Computed values

r2SCAN run on SrGa₂Ge₂ (P-3m1, trigonal) finished: unit cell volume (Z = 1) = 116.0 Å³
r2SCAN+rVV10 run on Bi₂GeS₄ (R-3m, rhombohedral) finished: conventional cell volume (hexagonal axes) = 509.7 Å³, number of atoms in the cell = 21, volume per atom = 24.27 Å³
r2SCAN run on Ca9Sn3O2 (P-3m1) finished: conventional cell volume (Z = 1) = 348.9 Å³, volume per atom = 24.92 Å³
r2SCAN run on TlBSe3 (Cc) finished: cell volume (20 atoms) = 503.2 Å³
SG4 run on SrLa₂Ag (P4mm, tetragonal) finished: volume of the conventional unit cell (Z = 1) = 132.4 Å³
AFQMC run on ZnTe (F-43m) finished: volume of the conventional unit cell (8 atoms) = 225.5 Å³, volume per atom = 28.18 Å³
r2SCAN+D3(BJ) run on YSc₅AlN₇ (R3m, rhombohedral) finished: volume of the conventional unit cell (hexagonal axes, Z = 3) = 472.7 Å³
PBEsol run on Mo₃N₄ (Pnnm, orthorhombic) finished: conventional cell volume = 148.4 Å³, number of formula units Z = 2